DFT results

According to r2SCAN meta-GGA, TaCo4Ir intermetallic [F-43m] has an absolute value of the spin moment μS at the Ta site (SOC included) of 0.29 μ_B, an absolute value of the spin moment μS at the Co site (SOC included) of 1.90 μ_B, an absolute value of the spin moment μS at the Ir site (SOC included) of 0.48 μ_B and a total spin moment M_spin with spin–orbit coupling (SOC) of 7.28 μB per formula unit. At the r2SCAN meta-GGA level, the barium zinc neptunium oxide Ba3ZnNp2O9 [P-3m1] shows an absolute value of the spin moment μS at the Np site (SOC included) of 1.63 μ_B.